According to MS1, TaCr$_2$N (Cmmm) has a unit-cell volume of 91.83 Å³ and a number of atoms in the cell of 8.
At the r2SCAN+rVV10 level, C$_{42}$H$_{30}$N$_2$O$_2$ (P$\bar{1}$) shows a unit-cell volume (Z = 1) of 710.6 Å³.
At the r2SCAN+D4 level, kawazulite (Bi$_2$Te$_2$Se) shows a unit-cell volume (hexagonal axes, Z = 3) of 501.1 Å³.
At the DFT-PBEsol level, CuPt-type In$_{0.5}$Ga$_{0.5}$As shows a unit-cell volume (hexagonal axes, 12 atoms) of 305.6 Å³.
According to DFT (LDA), PbTiO2Se (P4/mmm) has a unit-cell volume of 78.56 Å³ and a number of atoms in the cell of 5.
At the DFT-r2SCAN level, GdYbLuO$_4$ (Cmc2$_1$) shows a unit-cell volume (28 atoms) of 387.2 Å³.
At the DFT-r2SCAN level, ZrMoCr (Imma) shows a unit-cell volume of 206.2 Å³ and a number of formula units Z of 4.
At the PET-OMAD-S (machine-learned potential) level, fcc Ir shows a unit-cell volume (4 atoms) of 56.14 Å³.